Simulation summary

GGA-PBEsol predicts that potassium-site barium (Ba_{K}) (next to 3 As, 6 K and 1 P) in K₄ZnAsP (space group R3m) (on 1 of 16 sublattice sites) has a substitution energy E_sub of -0.3 eV.
r2SCAN+SOC predicts that molybdenum-site tantalum (Ta_{Mo}) in zirconium molybdenum boride ZrMo₂B₄ (space group C2/m) (on 1 of 10 sublattice sites) has a substitution energy E_sub of -0.9 eV.
r2SCAN+D3(BJ) gives niobium-site tungsten (W_{Nb}) in 2H-niobium(IV) sulfide (space group P6₃/mmc) (on 1 of 8 sublattice sites) a substitution energy E_sub of 0.9 eV.
GGA-PBEsol gives In substituting for Ag in AgCuSn (space group F-43m) (1 in 8) a substitution energy E_sub of -0.4 eV.
r²SCAN predicts that Ge substituting for N in Al3NP2 (space group Imm2) (1 in 9) (remark: doubtful) has a substitution energy E_sub of 4.1 eV.
r²SCAN predicts that bismuth-site tin (Sn_{Bi}) in Ba₂SrNBi (space group P2/m) (on 1 of 6 sublattice sites) (remark: doubtful) has a substitution energy E_sub of 1.3 eV.
r²SCAN predicts that Cl substituting for O in rhombohedral BiFeO3 (space group R3c) (1 in 18) (remark: doubtful: it includes the strain energy of another functional's geometry) has a substitution energy E_sub of 2.4 eV.
PET-MAD-S 1.6 (machine-learned potential) predicts that aluminum-site lead (Pb_{Al}) (site 3 of 3) in intermetallic RuNi₄Al₅ (space group P4/mmm) (on 1 of 20 sublattice sites) has a substitution energy E_sub of 3.0 eV.
DFT-LDA gives sulfur-site bromine (Br_{S}) (site 1 of 3) in hafnium tin sulfide HfSn₂S₆ (space group P3̄m1) (on 1 of 24 sublattice sites) (remark: doubtful: it includes the strain energy of another functional's geometry) a substitution energy E_sub of -0.2 eV.
r²SCAN predicts that molybdenum-site palladium (Pd_{Mo}) (6-fold site) in molybdenum boride Mo₃B₂ (space group P4/mbm) (on 1 of 18 sublattice sites) has a substitution energy E_sub of 1.8 eV.
SevenNet-l3i5 (machine-learned potential) gives Zn substituting for Pt in PtTe2 (space group P-3m1) (1 in 9) a substitution energy E_sub of 0.8 eV.
GGA-PBEsol gives Cl substituting for S in Ti7As2S2 (space group Imm2) (1 in 6) a substitution energy E_sub of 2.2 eV.
r²SCAN predicts that germanium-site zinc (Zn_{Ge}) in Y₅Ge₃C (space group P6₃/mcm) (on 1 of 12 sublattice sites) has a substitution energy E_sub of 1.2 eV.
HSE predicts that indium-site cadmium (Cd_{In}) (site 2 of 2) in sodium scandium indium chloride NaScIn₂Cl₆ (space group R3) (on 1 of 8 sublattice sites) has a substitution energy E_sub of 1.2 eV.
OFR2 gives Se substituting for P in Rh4SiP (space group R-3m) (1 in 4) (remark: doubtful: it includes the strain energy of another functional's geometry) a substitution energy E_sub of 1.7 eV.
DFT-LDA predicts that selenium-site iodine (I_{Se}) (site 4 of 4) in yttrium selenide fluoride (space group P2₁/m) (on 1 of 16 sublattice sites) (remark: doubtful: it includes the strain energy of another functional's geometry) has a substitution energy E_sub of 1.2 eV.
HSE gives niobium-site bismuth (Bi_{Nb}) (site 1 of 2) in hafnium niobium nitride HfNbN₂ (space group P6̄m2) (on 1 of 12 sublattice sites) a substitution energy E_sub of 6.9 eV.
SevenNet-l3i5 (machine-learned potential) gives indium-site zinc (Zn_{In}) in intermetallic Pd₄In₃Al (space group R3) (on 1 of 12 sublattice sites) a substitution energy E_sub of 0.0 eV.
MACE-MPA-0 (machine-learned potential) gives P substituting for S in PdPt3S4 (space group P42/m) (1 in 16) a substitution energy E_sub of 0.1 eV.
r²SCAN predicts that lithium-site magnesium (Mg_{Li}) in dilithium cuprate (space group C2/m) (on 1 of 12 sublattice sites) has a substitution energy E_sub of -0.2 eV.
r²SCAN predicts that bromine-site tellurium (Te_{Br}) (5-fold site) in cesium beryllium bromide CsBeBr₃ (space group C2/m) (on 1 of 24 sublattice sites) has a substitution energy E_sub of 2.9 eV.
DFT-LDA predicts that a zinc atom occupying a boron lattice site (next to 2 N) in B5N2P2As (space group I-4m2) (1 out of 25) (remark: doubtful: it includes the strain energy of another functional's geometry) has a substitution energy E_sub of 0.4 eV.
r2SCAN+D3(BJ)-ATM predicts that Zn substituting for Al (site 2 of 3) in InAl5N4As2 (space group R3) (1 in 10) has a substitution energy E_sub of 2.6 eV.
mBEEF gives tellurium-site selenium (Se_{Te}) (next to 2 Be and 2 Zn) in beryllium zinc telluride BeZn₃Te₄ (space group P4̄m2) (on 1 of 16 sublattice sites) (remark: doubtful: it includes the strain energy of another functional's geometry) a substitution energy E_sub of -0.3 eV.